Simulation summary

Compound & Space group & Functional & Remark & Result \\
\hline
cubic lead erbium niobium oxide Pb2ErNbO6 & Fm-3m, cubic & PBEsol & - & unit cell volume (Z = 4) 572.1 Å³ \\
monoclinic HoScO2Se & P2_1/m, monoclinic & r2SCAN & - & unit cell volume 169.4 Å³; number of formula units Z 2; volume per atom 16.94 Å³ \\
monoclinic IrSe2F & C2/m, monoclinic & r2SCAN & - & unit cell volume (Z = 4) 300.6 Å³ \\
tetragonal BaMg8Zn4 intermetallic & I4/mmm, tetragonal & r2SCAN & - & cell volume (26 atoms) 554.3 Å³; volume per atom 21.32 Å³ \\
monoclinic AlGaTeSSe & Pc, monoclinic & PET-OMat-S+D3(BJ) (machine-learned potential) & - & unit-cell volume 554.0 Å³; number of formula units Z 4 \\
tetragonal Sr2CuO2ClI & I4mm, tetragonal & r2SCAN & - & unit cell volume 291.1 Å³; number of atoms in the cell 14 \\
monoclinic WMoSe2Te2 & Cm, monoclinic & HSE06+D3 & - & conventional cell volume 273.5 Å³; number of formula units Z 2 \\
tetragonal gallium(III) arsenide & P4_2/mnm, tetragonal & GFN1-xTB (tight binding) & - & cell volume (Z = 4) 203.0 Å³ \\
rhombohedral RhCu5Al2 intermetallic & R-3m, rhombohedral & PET-OMAD-S (machine-learned potential) & - & volume of the unit cell (hexagonal axes, Z = 3) 293.9 Å³ \\
tetragonal iron aluminum germanide FeAlGe & I4mm, tetragonal & WC & - & cell volume V (Z = 2) 78.03 Å³ \\
triclinic BaFe2P2O8 & P-1, triclinic & SevenNet-l3i5 (machine-learned potential) & doubtful & unit cell volume 168.5 Å³; number of atoms in the cell 13 \\
TlBaI3 & Pnma & r²SCAN+rVV10 & - & unit cell volume (Z = 4) 857.8 Å³ \\
GaAl2P3 & C2221 & r2SCAN & - & cell volume V 491.2 Å³; number of atoms in the cell 24 \\
hexagonal europium cadmium silicide EuCdSi & P6_3/mmc, hexagonal & r2SCAN & - & unit cell volume 147.1 Å³; number of formula units Z 2; volume per atom 24.51 Å³ \\
hcp cadmium metal & P6_3/mmc, hexagonal & optB86b-vdW & - & conventional cell volume (2 atoms) 43.59 Å³ \\
orthorhombic potassium neptunium selenide KNp2Se6 & Immm, orthorhombic & r2SCAN & - & volume of the conventional unit cell (18 atoms) 515.0 Å³; volume per atom 28.61 Å³ \\
trigonal ordered Mg0.5Hg0.25Zn0.25S & P3m1, trigonal & HSE06 & - & unit cell volume (8 atoms) 182.3 Å³ \\
Sc2In & P63/mmc & PBEsol & - & cell volume (6 atoms) 133.5 Å³ \\
orthorhombic Ni3IrCo4 intermetallic & C222, orthorhombic & PET-OMat-S (machine-learned potential) & - & cell volume 182.4 Å³; number of formula units Z 2 \\
rhombohedral GaAl3PSb3 & R3m, rhombohedral & PBEsol & - & volume of the unit cell (hexagonal axes) 647.9 Å³; number of formula units Z 3 \\
tetragonal thorium scandium antimonide ThScSb & P4/nmm, tetragonal & r²SCAN+rVV10 & - & unit cell volume 162.2 Å³; number of formula units Z 2; volume per atom 27.04 Å³ \\
tetragonal PbTiO3 & P4mm & PET-OMat-S (machine-learned potential) & doubtful: it relaxed to a cell whose proportions differ from the given one's by over 8% & cell volume 70.09 Å³; number of atoms in the cell 5 \\
orthorhombic yttrium nickel silicide Y2NiSi & Amm2, orthorhombic & r2SCAN & - & volume of the unit cell 171.1 Å³; number of formula units Z 2; volume per atom 21.39 Å³ \\
rhombohedral cesium hexachloroantimonate(V) & R-3m, rhombohedral & PET-MAD-S 1.6 (machine-learned potential) & - & volume of the unit cell (hexagonal axes, Z = 3) 796.3 Å³; volume per atom 33.18 Å³ \\
Ba2RhN2 & I4/mmm & r2SCAN & - & cell volume V (10 atoms) 224.2 Å³ \\
tetragonal Bi2CuO2Br3 & P-4, tetragonal & vdW-DF3-opt2 & - & conventional cell volume 697.3 Å³; number of atoms in the cell 32; volume per atom 21.79 Å³ \\
monoclinic PtGe2Te2S2 & C2/m, monoclinic & r²SCAN+rVV10 & - & unit-cell volume 331.2 Å³; number of atoms in the cell 14; volume per atom 23.66 Å³ \\
hexagonal NbPd3 intermetallic & P6_3/mmc, hexagonal & r2SCAN & - & volume of the conventional unit cell 122.4 Å³; number of formula units Z 2 \\
CsTlAgBr6 & C2 & r²SCAN+rVV10 & - & cell volume (Z = 2) 689.8 Å³ \\
HfZrSi & P63/mmc & PBEsol & - & unit cell volume (6 atoms) 108.5 Å³ \\
C15 HfCr2 & - & r2SCAN & - & unit cell volume (24 atoms) 376.8 Å³; volume per atom 15.70 Å³ \\
monoclinic Al5PAs4 & Cm, monoclinic & r2SCAN & - & cell volume V 447.2 Å³; number of formula units Z 2; volume per atom 22.36 Å³ \\